DFT results

Calculations on Ba<sub>2</sub>CuIrO<sub>6</sub> (space group I4/mmm) with r2SCAN+U yield a minimum iridium–oxygen bond distance d<sub>min</sub> of 1.92 Å, a minimum copper–oxygen bond distance d<sub>min</sub> of 1.99 Å and a minimum barium–oxygen bond distance d<sub>min</sub> of 2.79 Å.

Calculations on K<sub>2</sub>AgBaBr<sub>5</sub> (space group Cmc2<sub>1</sub>) with r2SCAN+rVV10 yield a minimum silver–bromine bond distance d<sub>min</sub> of 2.61 Å, a minimum barium–bromine bond distance d<sub>min</sub> of 3.16 Å and a minimum potassium–bromine bond distance d<sub>min</sub> of 3.29 Å.

With r²SCAN, we obtain for Ta10Nb (space group C2/m) a minimum tantalum–niobium bond distance d<sub>min</sub> of 2.85 Å and a Ta–Ta nearest-neighbor distance of 2.85 Å.

Calculations on Mg3TiPt2 (space group Fd-3m) with r²SCAN yield a minimum titanium–platinum bond distance d<sub>min</sub> of 2.63 Å and a minimum magnesium–platinum bond distance d<sub>min</sub> of 2.76 Å.

Calculations on Zr5MoN6 (space group C2/m) with r²SCAN yield a minimum zirconium–nitrogen bond distance d<sub>min</sub> of 2.24 Å and a minimum molybdenum–nitrogen bond distance d<sub>min</sub> of 2.28 Å.

Calculations on HfRhCuIn (space group F-43m) with r²SCAN yield a minimum hafnium–copper bond distance d<sub>min</sub> of 2.78 Å, a minimum hafnium–rhodium bond distance d<sub>min</sub> of 2.78 Å and a minimum rhodium–indium bond distance d<sub>min</sub> of 2.78 Å.

Calculations on Ba<sub>2</sub>Zn<sub>2</sub>B<sub>6</sub>O<sub>13</sub> (space group P-1) with r²SCAN yield a minimum boron–oxygen bond distance d<sub>min</sub> of 1.35 Å, a minimum zinc–oxygen bond distance d<sub>min</sub> of 1.93 Å and a minimum barium–oxygen bond distance d<sub>min</sub> of 2.72 Å.

With r²SCAN, we obtain for Al<sub>2</sub>S<sub>3</sub> (aluminum sulfide) (space group Cc) a minimum aluminum–sulfur bond distance d<sub>min</sub> of 2.18 Å.

With r²SCAN, we obtain for Ba2Pt4In3Bi (space group P-4m2) a minimum platinum–indium bond distance d<sub>min</sub> of 2.70 Å, a minimum platinum–bismuth bond distance d<sub>min</sub> of 2.78 Å and a minimum barium–platinum bond distance d<sub>min</sub> of 3.49 Å.

With r2SCAN+rVV10, we obtain for AlCr<sub>2</sub>Te<sub>4</sub> (space group Fd-3m) a minimum aluminum–tellurium bond distance d<sub>min</sub> of 2.65 Å and a minimum chromium–tellurium bond distance d<sub>min</sub> of 2.77 Å.

With r2SCAN+U, we obtain for Li<sub>2</sub>Fe(CO<sub>3</sub>)<sub>2</sub> (space group P2<sub>1</sub>/c) a minimum carbon–oxygen bond distance d<sub>min</sub> of 1.28 Å, a minimum lithium–oxygen bond distance d<sub>min</sub> of 1.92 Å and a minimum iron–oxygen bond distance d<sub>min</sub> of 2.03 Å.

Calculations on La<sub>2</sub>O<sub>2</sub>(CN<sub>2</sub>) (lanthanum dioxymonocyanamide) (space group P-3m1) with r²SCAN yield a minimum carbon–nitrogen bond distance d<sub>min</sub> of 1.23 Å and a minimum lanthanum–oxygen bond distance d<sub>min</sub> of 2.40 Å.

Calculations on Y<sub>6</sub>Rh<sub>5</sub>Zn (space group Immm) with r²SCAN yield a minimum yttrium–rhodium bond distance d<sub>min</sub> of 2.95 Å and a minimum yttrium–zinc bond distance d<sub>min</sub> of 3.00 Å.

Calculations on Sr<sub>3</sub>Ac<sub>2</sub>UN<sub>6</sub> (space group C2/m) with r²SCAN yield a minimum uranium–nitrogen bond distance d<sub>min</sub> of 2.25 Å, a minimum strontium–nitrogen bond distance d<sub>min</sub> of 2.62 Å and a minimum actinium–nitrogen bond distance d<sub>min</sub> of 2.67 Å.

Calculations on Sr<sub>3</sub>MgIn<sub>12</sub> (space group P4/mmm) with r²SCAN yield an In–In nearest-neighbor distance of 3.15 Å, a minimum magnesium–indium bond distance d<sub>min</sub> of 3.21 Å and a minimum strontium–indium bond distance d<sub>min</sub> of 3.34 Å.

With r²SCAN, we obtain for Zr6Co5Rh (space group Cmmm) a minimum zirconium–cobalt bond distance d<sub>min</sub> of 2.76 Å and a minimum zirconium–rhodium bond distance d<sub>min</sub> of 2.81 Å.

Calculations on BaPt<sub>2</sub>In (space group R-3m) with r²SCAN yield a minimum platinum–indium bond distance d<sub>min</sub> of 2.73 Å and a minimum barium–platinum bond distance d<sub>min</sub> of 3.23 Å.

With r²SCAN, we obtain for Sc<sub>8</sub>Ga<sub>2</sub>Al (space group Immm) a minimum scandium–gallium bond distance d<sub>min</sub> of 2.86 Å, a Sc–Sc nearest-neighbor distance of 3.01 Å and a minimum scandium–aluminum bond distance d<sub>min</sub> of 3.03 Å.

Calculations on Nd<sub>2</sub>Sn<sub>2</sub>O<sub>7</sub> (neodymium stannate) (space group Fd-3m) with r²SCAN yield a minimum tin–oxygen bond distance d<sub>min</sub> of 2.07 Å and a minimum neodymium–oxygen bond distance d<sub>min</sub> of 2.30 Å.

With r²SCAN, we obtain for CsAuPb<sub>2</sub> (space group Cmcm) a minimum gold–lead bond distance d<sub>min</sub> of 2.94 Å and a minimum cesium–lead bond distance d<sub>min</sub> of 3.88 Å.

Calculations on Ba2HfTcO6 (space group Fm-3m) with r²SCAN yield a minimum technetium–oxygen bond distance d<sub>min</sub> of 2.03 Å, a minimum hafnium–oxygen bond distance d<sub>min</sub> of 2.08 Å and a minimum barium–oxygen bond distance d<sub>min</sub> of 2.90 Å.

Calculations on SrAg (space group Pnma) with r²SCAN yield an Ag–Ag nearest-neighbor distance of 2.88 Å and a minimum strontium–silver bond distance d<sub>min</sub> of 3.33 Å.

Calculations on RaLaCrTiO6 (space group F-43m) with r2SCAN+U yield a minimum titanium–oxygen bond distance d<sub>min</sub> of 1.97 Å, a minimum chromium–oxygen bond distance d<sub>min</sub> of 2.00 Å, a minimum lanthanum–oxygen bond distance d<sub>min</sub> of 2.81 Å and a minimum radium–oxygen bond distance d<sub>min</sub> of 2.81 Å.

With r²SCAN, we obtain for MgRhSn (space group P-62m) a minimum rhodium–tin bond distance d<sub>min</sub> of 2.70 Å and a minimum magnesium–rhodium bond distance d<sub>min</sub> of 2.86 Å.

Calculations on LiCoScF6 (space group P-31c) with r2SCAN+U yield a minimum scandium–fluorine bond distance d<sub>min</sub> of 2.02 Å, a minimum cobalt–fluorine bond distance d<sub>min</sub> of 2.05 Å and a minimum lithium–fluorine bond distance d<sub>min</sub> of 2.12 Å.

Calculations on Ti<sub>9</sub>ZnBi<sub>2</sub> (space group P4/mmm) with r²SCAN yield a Ti–Ti nearest-neighbor distance of 2.84 Å, a minimum titanium–zinc bond distance d<sub>min</sub> of 2.84 Å and a minimum titanium–bismuth bond distance d<sub>min</sub> of 2.90 Å.

With r²SCAN, we obtain for La<sub>4</sub>MgFe (space group F-43m) a minimum lanthanum–iron bond distance d<sub>min</sub> of 2.86 Å, a Mg–Mg nearest-neighbor distance of 3.14 Å and a minimum lanthanum–magnesium bond distance d<sub>min</sub> of 3.52 Å.

Calculations on La<sub>4</sub>GaBiN (space group Cmcm) with r2SCAN+rVV10 yield a minimum lanthanum–nitrogen bond distance d<sub>min</sub> of 2.35 Å, a minimum lanthanum–gallium bond distance d<sub>min</sub> of 3.06 Å and a minimum lanthanum–bismuth bond distance d<sub>min</sub> of 3.37 Å.

With r2SCAN+rVV10, we obtain for Ra<sub>2</sub>CuO<sub>2</sub>Cl (space group R-3m) a minimum copper–oxygen bond distance d<sub>min</sub> of 1.78 Å, a minimum radium–oxygen bond distance d<sub>min</sub> of 2.64 Å and a minimum radium–chlorine bond distance d<sub>min</sub> of 3.40 Å.

Calculations on Ba<sub>2</sub>Au<sub>4</sub>Ge<sub>3</sub>As (space group P-4m2) with r²SCAN yield a minimum gold–germanium bond distance d<sub>min</sub> of 2.62 Å, a minimum gold–arsenic bond distance d<sub>min</sub> of 2.68 Å and a minimum barium–germanium bond distance d<sub>min</sub> of 3.51 Å.

Calculations on La<sub>2</sub>Ga<sub>2</sub>BrCl (space group P3m1) with r2SCAN+rVV10 yield a Ga–Ga nearest-neighbor distance of 2.55 Å, a minimum lanthanum–chlorine bond distance d<sub>min</sub> of 2.94 Å, a minimum lanthanum–gallium bond distance d<sub>min</sub> of 3.07 Å and a minimum lanthanum–bromine bond distance d<sub>min</sub> of 3.09 Å.

With r²SCAN, we obtain for V<sub>3</sub>GeC<sub>2</sub> (space group P6<sub>3</sub>/mmc) a minimum vanadium–carbon bond distance d<sub>min</sub> of 2.00 Å and a minimum vanadium–germanium bond distance d<sub>min</sub> of 2.64 Å.